First-principles data

Calculations on V2NiCoSb4 (P-3m1) with vdW-DF3-opt2 yield a density of states within about 0.2 eV of the Fermi level of 0.782 states/eV per atom.
With r²SCAN-L, we obtain for MgHf2Zr (P4mm) a density of states within about 0.2 eV of the Fermi level of 0.954 states/eV per atom and a mean Fermi velocity of 2.731 10⁵ m/s.
With SCAN+rVV10, we obtain for Ga2AgIr4Fe (P4/mmm) a density of states within about 0.2 eV of the Fermi level of 0.460 states/eV per atom, a spin polarisation near the Fermi level of -1.08 % and a largest spin moment on one atom of 3.362 μB.
Calculations on Sc3La (Cmmm) with HSE06 yield a density of states within about 0.2 eV of the Fermi level of 1.339 states/eV per atom.